First-principles data

PtP$_2$O$_6$ in Pmna, holes / HSE06 + spin-orbit coupling (remark: The holes are so heavy that they may hop rather than move in bands, which the calculation assumes) / highest power factor normalised by the relaxation time at room temperature 14 ×10¹⁰ W/(m K² s) / highest power factor normalised by the relaxation time at 600 K 17 ×10¹⁰ W/(m K² s) / highest power factor normalised by the relaxation time at 900 K 17 ×10¹⁰ W/(m K² s)
MnNiP$_2$ in Pmn2$_1$ / r2SCAN + spin-orbit coupling / μ$_{orb}$ of Ni (spins ∥ a) 0.001 μB / orbital moment of Ni for c-axis magnetisation 0.003 μB
Zr$_6$ZnGa$_5$ in Immm / r2SCAN meta-GGA / avg. Im ε$_{inter}$ for λ from 800 to 2500 nm 21
ordered PtS$_{0.5}$Se$_{1.5}$ in Pm, free-standing 2D crystal, 1L / r2SCAN+D3(BJ) (remark: doubtful) / surface electron affinity 4.59 eV
CaAuZnAl2 in Imm2 / r2SCAN meta-GGA / average QTAIM atomic volume of Ca 14.3 Å³ / average QTAIM atomic volume of Au 33.5 Å³ / average QTAIM atomic volume of Zn 19.4 Å³ / average QTAIM atomic volume of Al 16.2 Å³
β-Er$_2$Si$_2$O$_7$ / r2SCAN meta-GGA / square root of the a-axis mean-square displacement of Er at 298 K 0.061 Å / r.m.s. amplitude of vibration of erbium parallel to the b axis at 298 K 0.063 Å / rms thermal displacement of Er atoms parallel to c at 298 K 0.073 Å / square root of the a-axis mean-square displacement of Si at 298 K 0.059 Å / r.m.s. amplitude of vibration of silicon parallel to the b axis at 298 K 0.069 Å / rms thermal displacement of Si atoms parallel to c at 298 K 0.060 Å
Ca$_4$Ti$_4$O$_{11}$ in P1 / r2SCAN+U / C44 92.9 GPa / C55 87.4 GPa / C66 69.3 GPa / C14 1.2 GPa / C15 1.9 GPa / C16 6.1 GPa
Sr$_2$InNbO$_6$ in P2$_1$/c, temperature: 600 K / r2SCAN meta-GGA / median mean free path Λ of thermal energy carriers 9.7 nm / median group velocity of heat-carrying phonons 3.0 km/s / median lifetime of heat-carrying phonons 2.9 ps
CuPdPtS$_4$ in Imma / HSE06 hybrid DFT / calculated energy gap 0.26 eV
KBC in P$\bar{6}$m2 / PBEsol+D3(BJ) / polycrystalline shear modulus in the Voigt-Reuss-Hill approximation 105.8 GPa / VRH-averaged elastic modulus E 250.6 GPa / stiffness matrix element C11 408.0 GPa / stiffness matrix element C12 71.09 GPa / stiffness matrix element C13 -0.04 GPa / stiffness matrix element C33 273.2 GPa
MnFe$_2$ in Fmmm, (001) slab, 17.9 Å thick layer / DFT-LDA / calculated energy gap 0.00 eV
Cs$_3$RbTl$_2$I$_6$ in C2/m / r2SCAN+rVV10 / 6p-projected electron count per Tl site in the occupied bands 0.9 / 5p-projected electron count per I site in the occupied bands 5.6 / occupied I 5p band center relative to the valence band maximum -0.90 eV